Simulation summary

Q: What does r²SCAN with HSE06 band edges give for Ga-site Sn (Sn_{Ga}) in Ga2BaSi2O8 in C2/c, monoclinic (site 8f at 0.08 0.12 0.53, in the growth that favours it most) (remark: further charges may be stable)?
A: The formation energy at the VBM for charge state +1 is -2.39 eV, the formation energy at the VBM for charge state 0 is 1.81 eV and the formation energy at the VBM for charge state -1 is 5.96 eV.

Task: estimate the r²SCAN+rVV10 result for Cmcm CrB(111) on P6/mmm YSi2(10-10).
Answer: work of interfacial separation 3.00 J m⁻², closest atomic contact across the interface 1.99 Å and contact potential difference (CPD) 0.56 eV